DFT results

When Cs2NaSn3Sb3 (P3m1) (temperature: 600, bands: hse06, carriers: electrons, doping: 19) is calculated with perturbation theory (r²SCAN), the electronic permittivity, as AMSET was given it is 10.4.
When Cu3Au3Ta2Se8 (C222) is calculated with perturbation theory (r²SCAN), the electronic permittivity, as AMSET was given it is 7.0.
When β-V<sub>2</sub>O<sub>5</sub> (#11) (temperature: 900, bands: hse06, carriers: electrons, doping: 19) is calculated with perturbation theory (r²SCAN), the electronic permittivity, as AMSET was given it is 6.1.
When CuAuS (Cmcm) is calculated with perturbation theory (r²SCAN), the electronic permittivity, as AMSET was given it is 10.0.